## Ge2LaZn (space group No. 11)
r2SCAN results
calculated Eg: 0.0 eV